Computed values

## AuIn2Te in #31
r²SCAN+rVV10 results
electric field gradient (EFG) Vzz at tellurium nuclei: -8.80 ×10²¹ V/m²
EFG asymmetry parameter η at the Te site: 0.84

## C9H13Cl2CoNS2 in #2
r²SCAN+rVV10 results
electric field gradient (EFG) Vzz at nitrogen nuclei: -6.60 ×10²¹ V/m²
EFG asymmetry parameter η at the N site: 0.06
magnitude of e²qQ/h at the N site: 3.26 MHz
highest-frequency N NQR line: 2.50 MHz
electric field gradient (EFG) Vzz at cobalt nuclei: -11.1 ×10²¹ V/m²
EFG asymmetry parameter η at the Co site: 0.85

## In2RhZr in #63
DFT-r2SCAN results
electric field gradient (EFG) Vzz at zirconium nuclei: 10.1 ×10²¹ V/m²
EFG asymmetry parameter η at the Zr site: 0.13
magnitude of e²qQ/h at the Zr site: 42.9 MHz
highest-frequency Zr NQR line: 12.8 MHz
electric field gradient (EFG) Vzz at rhodium nuclei: 6.21 ×10²¹ V/m²
EFG asymmetry parameter η at the Rh site: 0.16

## BaAu2Zn2In in P-3m1
DFT-r2SCAN results
electric field gradient (EFG) Vzz at barium nuclei: -8.90 ×10²¹ V/m²
EFG asymmetry parameter η at the Ba site: 0.00
magnitude of e²qQ/h at the Ba site: 50.8 MHz
highest-frequency Ba NQR line: 25.4 MHz
electric field gradient (EFG) Vzz at zinc nuclei: 5.86 ×10²¹ V/m²
EFG asymmetry parameter η at the Zn site: 0.00

## tetragonal tungsten bronze barium sodium niobate in #100
DFT-r2SCAN results
electric field gradient (EFG) Vzz at sodium nuclei: 0.32 ×10²¹ V/m²
EFG asymmetry parameter η at the Na site: 0.00
magnitude of e²qQ/h at the Na site: 0.801 MHz
highest-frequency Na NQR line: 0.401 MHz
electric field gradient (EFG) Vzz at barium nuclei: 8.85 ×10²¹ V/m²
EFG asymmetry parameter η at the Ba site: 0.62

## C9H14CdKN3O10 in #2
r²SCAN+rVV10 results
electric field gradient (EFG) Vzz at potassium nuclei: -2.38 ×10²¹ V/m²
EFG asymmetry parameter η at the K site: 0.71
magnitude of e²qQ/h at the K site: 3.47 MHz
highest-frequency K NQR line: 1.88 MHz
electric field gradient (EFG) Vzz at cadmium nuclei: -6.16 ×10²¹ V/m²
EFG asymmetry parameter η at the Cd site: 0.86

## CaAgPdF6 in C2/c
DFT-r2SCAN results
electric field gradient (EFG) Vzz at silver nuclei: -5.57 ×10²¹ V/m²
EFG asymmetry parameter η at the Ag site: 0.11
electric field gradient (EFG) Vzz at calcium nuclei: 3.04 ×10²¹ V/m²
EFG asymmetry parameter η at the Ca site: 0.25
magnitude of e²qQ/h at the Ca site: 3.00 MHz
highest-frequency Ca NQR line: 0.639 MHz

## AsCoTa2 in #38
DFT-r2SCAN results
electric field gradient (EFG) Vzz at cobalt nuclei: 6.76 ×10²¹ V/m²
EFG asymmetry parameter η at the Co site: 0.69
magnitude of e²qQ/h at the Co site: 68.7 MHz
highest-frequency Co NQR line: 14.0 MHz
electric field gradient (EFG) Vzz at arsenic nuclei: 4.45 ×10²¹ V/m²
EFG asymmetry parameter η at the As site: 0.66

## MgCdSi2As4 in I-4
DFT-r2SCAN results
electric field gradient (EFG) Vzz at arsenic nuclei: -16.0 ×10²¹ V/m²
EFG asymmetry parameter η at the As site: 0.75
magnitude of e²qQ/h at the As site: 120 MHz
highest-frequency As NQR line: 65.5 MHz

## Cu3NdO12Ru4 in #204
r²SCAN+U results
electric field gradient (EFG) Vzz at copper nuclei: -8.08 ×10²¹ V/m²
EFG asymmetry parameter η at the Cu site: 0.32
magnitude of e²qQ/h at the Cu site: 43.0 MHz
highest-frequency Cu NQR line: 21.9 MHz
electric field gradient (EFG) Vzz at ruthenium nuclei: -4.04 ×10²¹ V/m²
EFG asymmetry parameter η at the Ru site: 0.94

## F6InMnTl in #163
r²SCAN+U results
electric field gradient (EFG) Vzz at thallium nuclei: -2.98 ×10²¹ V/m²
EFG asymmetry parameter η at the Tl site: 0.00
electric field gradient (EFG) Vzz at manganese nuclei: 1.64 ×10²¹ V/m²
EFG asymmetry parameter η at the Mn site: 0.00
magnitude of e²qQ/h at the Mn site: 13.1 MHz
highest-frequency Mn NQR line: 3.93 MHz

## Zn3Zr4 in #191
DFT-r2SCAN results
electric field gradient (EFG) Vzz at zinc nuclei: 4.42 ×10²¹ V/m²
EFG asymmetry parameter η at the Zn site: 0.10
magnitude of e²qQ/h at the Zn site: 13.0 MHz
highest-frequency Zn NQR line: 3.90 MHz

## Ti3CrAl2 in Cmmm
DFT-r2SCAN results
electric field gradient (EFG) Vzz at chromium nuclei: 1.28 ×10²¹ V/m²
EFG asymmetry parameter η at the Cr site: 0.57
magnitude of e²qQ/h at the Cr site: 4.63 MHz
highest-frequency Cr NQR line: 2.44 MHz

## Al6Cu5Rh in #65
DFT-r2SCAN results
electric field gradient (EFG) Vzz at rhodium nuclei: -1.83 ×10²¹ V/m²
EFG asymmetry parameter η at the Rh site: 0.29

## Mn4RuTa5 in #123
DFT-r2SCAN results
electric field gradient (EFG) Vzz at ruthenium nuclei: 0.73 ×10²¹ V/m²
EFG asymmetry parameter η at the Ru site: 0.00
magnitude of e²qQ/h at the Ru site: 8.14 MHz
highest-frequency Ru NQR line: 2.44 MHz

## Cu2FeGeTe4 in I-42m
r²SCAN+rVV10 results
electric field gradient (EFG) Vzz at germanium nuclei: 0.54 ×10²¹ V/m²
EFG asymmetry parameter η at the Ge site: 0.26
magnitude of e²qQ/h at the Ge site: 2.58 MHz
highest-frequency Ge NQR line: 0.428 MHz
electric field gradient (EFG) Vzz at tellurium nuclei: 42.9 ×10²¹ V/m²
EFG asymmetry parameter η at the Te site: 0.07

## YZnGa5 in P4/mmm
DFT-r2SCAN results
electric field gradient (EFG) Vzz at yttrium nuclei: -1.71 ×10²¹ V/m²
EFG asymmetry parameter η at the Y site: 0.00

## AgSF in P-1
DFT-r2SCAN results
electric field gradient (EFG) Vzz at fluorine nuclei: -3.24 ×10²¹ V/m²
EFG asymmetry parameter η at the F site: 0.20

## MgMn2Pd3 in #10
DFT-r2SCAN results
electric field gradient (EFG) Vzz at magnesium nuclei: -0.36 ×10²¹ V/m²
EFG asymmetry parameter η at the Mg site: 0.74
magnitude of e²qQ/h at the Mg site: 1.73 MHz
highest-frequency Mg NQR line: 0.477 MHz
electric field gradient (EFG) Vzz at manganese nuclei: -1.47 ×10²¹ V/m²
EFG asymmetry parameter η at the Mn site: 0.06

## NaTl2ScCl6 in P21/c
r²SCAN+rVV10 results
electric field gradient (EFG) Vzz at scandium nuclei: -0.127 ×10²¹ V/m²
EFG asymmetry parameter η at the Sc site: 0.90
magnitude of e²qQ/h at the Sc site: 0.676 MHz
highest-frequency Sc NQR line: 0.132 MHz

## As2Fr2Ga2O in #12
r²SCAN+rVV10 results
electric field gradient (EFG) Vzz at arsenic nuclei: -9.30 ×10²¹ V/m²
EFG asymmetry parameter η at the As site: 0.44
magnitude of e²qQ/h at the As site: 69.9 MHz
highest-frequency As NQR line: 36.1 MHz
electric field gradient (EFG) Vzz at oxygen nuclei: 11.1 ×10²¹ V/m²
EFG asymmetry parameter η at the O site: 0.19

## AgPt2Si4 in #166
DFT-r2SCAN results
electric field gradient (EFG) Vzz at silver nuclei: -10.8 ×10²¹ V/m²
EFG asymmetry parameter η at the Ag site: 0.00

## AuHf4N2S in #187
DFT-r2SCAN results
electric field gradient (EFG) Vzz at nitrogen nuclei: -0.28 ×10²¹ V/m²
EFG asymmetry parameter η at the N site: 0.00
magnitude of e²qQ/h at the N site: 0.140 MHz
highest-frequency N NQR line: 0.105 MHz
electric field gradient (EFG) Vzz at sulfur nuclei: 4.98 ×10²¹ V/m²
EFG asymmetry parameter η at the S site: 0.00

## Au4Ba5Zn in #123
DFT-r2SCAN results
electric field gradient (EFG) Vzz at zinc nuclei: 1.23 ×10²¹ V/m²
EFG asymmetry parameter η at the Zn site: 0.00
magnitude of e²qQ/h at the Zn site: 3.63 MHz
highest-frequency Zn NQR line: 1.09 MHz

## LaNiRuSi2 in #119
DFT-r2SCAN results
electric field gradient (EFG) Vzz at lanthanum nuclei: -6.24 ×10²¹ V/m²
EFG asymmetry parameter η at the La site: 0.00
magnitude of e²qQ/h at the La site: 31.1 MHz
highest-frequency La NQR line: 6.66 MHz
electric field gradient (EFG) Vzz at nickel nuclei: -2.38 ×10²¹ V/m²
EFG asymmetry parameter η at the Ni site: 0.00

## C2InSiTa4 in #187
DFT-r2SCAN results
electric field gradient (EFG) Vzz at indium nuclei: -19.4 ×10²¹ V/m²
EFG asymmetry parameter η at the In site: 0.00
magnitude of e²qQ/h at the In site: 362 MHz
highest-frequency In NQR line: 60.3 MHz
electric field gradient (EFG) Vzz at silicon nuclei: -4.37 ×10²¹ V/m²
EFG asymmetry parameter η at the Si site: 0.00

## Mn13Al4Sb2Si2O28 in C2/m
r²SCAN+U results
electric field gradient (EFG) Vzz at aluminum nuclei: 1.67 ×10²¹ V/m²
EFG asymmetry parameter η at the Al site: 0.34
magnitude of e²qQ/h at the Al site: 5.92 MHz
highest-frequency Al NQR line: 1.74 MHz
electric field gradient (EFG) Vzz at antimony nuclei: -5.95 ×10²¹ V/m²
EFG asymmetry parameter η at the Sb site: 0.55

## RuTi2 in #63
DFT-r2SCAN results
electric field gradient (EFG) Vzz at ruthenium nuclei: -2.29 ×10²¹ V/m²
EFG asymmetry parameter η at the Ru site: 0.41
magnitude of e²qQ/h at the Ru site: 25.4 MHz
highest-frequency Ru NQR line: 7.40 MHz

## AuLa2Rh in #38
DFT-r2SCAN results
electric field gradient (EFG) Vzz at rhodium nuclei: -7.89 ×10²¹ V/m²
EFG asymmetry parameter η at the Rh site: 0.87

## Se4SnTl2U in #10
r²SCAN+rVV10 results
electric field gradient (EFG) Vzz at tin nuclei: 1.59 ×10²¹ V/m²
EFG asymmetry parameter η at the Sn site: 0.27

## Au6MnPd2 in #12
DFT-r2SCAN results
electric field gradient (EFG) Vzz at manganese nuclei: -0.72 ×10²¹ V/m²
EFG asymmetry parameter η at the Mn site: 0.92
magnitude of e²qQ/h at the Mn site: 5.71 MHz
highest-frequency Mn NQR line: 1.53 MHz
electric field gradient (EFG) Vzz at palladium nuclei: -2.75 ×10²¹ V/m²
EFG asymmetry parameter η at the Pd site: 0.09

## Ir2LaTa2 in #139
DFT-r2SCAN results
electric field gradient (EFG) Vzz at lanthanum nuclei: 4.11 ×10²¹ V/m²
EFG asymmetry parameter η at the La site: 0.00
magnitude of e²qQ/h at the La site: 20.5 MHz
highest-frequency La NQR line: 4.39 MHz
electric field gradient (EFG) Vzz at tantalum nuclei: 16.6 ×10²¹ V/m²
EFG asymmetry parameter η at the Ta site: 0.00